Computed values

formula	space group	measured	functional	pressure coefficient dω/dp of the highest optical phonon [cm-1/GPa]	Gruneisen parameter of the highest phonon mode	minimum Grüneisen coefficient of vibrational modes with wavenumbers of at least 50 cm-1	elastic bulk modulus [GPa]
YAG (YAG)	Ia-3d	bulk modulus 180 GPa	r²SCAN	4.8	1.03	0.56	187
rhenium gallium silicide ReGaSi	P4/nmm	-	r²SCAN	2.4	1.18	1.07	221
yttrium silver tungsten oxide YAgW2O8	C2/m	-	r²SCAN	4.2	0.51	0.06	114
LaRh(BO3)2	R-3	-	r²SCAN	5.5	0.68	-0.5	157